First-principles data

TaCu3 (Fm-3m) was studied in r2SCAN+SOC, where its conventional cell volume (16 atoms) equals 208.1 Å³ and its volume per atom equals 13.00 Å³.
Within DFT (r2SCAN), Ta2GeB2 (Pmmn) is found to have a cell volume (Z = 2) of 119.3 Å³ and a volume per atom of 11.93 Å³.
vaterite LuBO3 (C2/c) was studied in DFT (r2SCAN), where its cell volume (Z = 12) equals 626.4 Å³ and its volume per atom equals 10.44 Å³.
Y2La2ON3 (Pm) was studied in SevenNet-l3i5 (machine-learned potential), where its unit cell volume equals 130.8 Å³ and its number of formula units Z equals 1.
Cs2TlAs (Amm2) was studied in DFT (r2SCAN), where its unit-cell volume (8 atoms) equals 356.0 Å³.
V2O (P-3m1) was studied in vdW-DF2, where its unit cell volume equals 33.61 Å³ and its number of formula units Z equals 1.
TiCr5Tl2 (P-4m2) was studied in PET-OMat-S (machine-learned potential), where its cell volume V (8 atoms) equals 121.7 Å³.
HfZrO4 (Pc) was studied in MACE-MPA-0 (machine-learned potential), where its conventional cell volume equals 144.4 Å³ and its number of atoms in the cell equals 12.
K3TlO2 (Imm2) was studied in DFT (r2SCAN), where its cell volume V (Z = 2) equals 297.1 Å³.
Y4NiRh3 (Pmmm) was studied in DFT (r2SCAN), where its unit cell volume (8 atoms) equals 158.1 Å³.
Within DFT (PBEsol), MgV2Te4 (C2/m) is found to have a unit-cell volume of 344.4 Å³, a number of formula units Z of 2 and a volume per atom of 24.60 Å³.
Within SevenNet-0 (machine-learned potential), LaMn2Ge2 (I4/mmm) is found to have a cell volume V (Z = 2) of 183.2 Å³.